Calculated properties

Compound  Symmetry  Method  Computed least direct gap slope with log volume [eV]  Hydrostatic bulk modulus [GPa]
lanthanum aluminum oxide La$_{3}$AlO$_{6}$  Cmc2$_{1}$  r2SCAN meta-GGA  -1.51  124
Ba2LaBiO6  Pn-3  r2SCAN meta-GGA  -7.45  117
cadmium vanadium oxide Cd$_{2}$V$_{2}$O$_{7}$  P-1  r2SCAN meta-GGA  -1.24  109